## Sc6Ru3Pd2 (Immm)
LDA results
unit-cell volume: 375.7 Å³
number of formula units Z: 2

## scandium hafnium nitride (Sc2HfN2) (#166)
r2SCAN+rVV10+SOC results
unit-cell volume (hexagonal axes, 15 atoms): 210.9 Å³

## stannite CdCu2SiTe4
SCAN results
unit-cell volume: 440.3 Å³
number of formula units Z: 2

## lanthanum yttrium scandium oxide (La2YScO6) (#156)
SCAN results
unit-cell volume: 143.4 Å³
number of atoms in the cell: 10
volume per atom: 14.34 Å³

## Ru2Pt intermetallic (#15)
PET-OMat-S (machine-learned potential) results
unit-cell volume (12 atoms): 172.4 Å³
volume per atom: 14.36 Å³

## Dy2AuAl6Si4 (R-3m)
PBE results
unit-cell volume (hexagonal axes, Z = 3): 770.6 Å³

## Mn4Zn3GaSi4 (Amm2)
PET-OMat-S (machine-learned potential) results
unit-cell volume (24 atoms): 338.6 Å³
volume per atom: 14.11 Å³

## CoCu7 (Fm-3m)
MS1 results
remark: not the ground state; doubtful
unit-cell volume (Z = 4): 363.8 Å³

## rutile TiO2
MS-PBEl results
unit-cell volume: 64.04 Å³
number of atoms in the cell: 6
volume per atom: 10.67 Å³

## lutetium zirconium titanium germanide (LuZr4TiGe4) (#83)
AM05 results
unit-cell volume: 188.9 Å³
number of atoms in the cell: 10
volume per atom: 18.89 Å³

## TiNbCu intermetallic (#129)
r2SCAN results
unit-cell volume: 92.76 Å³
number of formula units Z: 2

## lead rhodium tantalum oxide (Pb2RhTaO6) (#225)
r2SCAN results
unit-cell volume (Z = 4): 511.2 Å³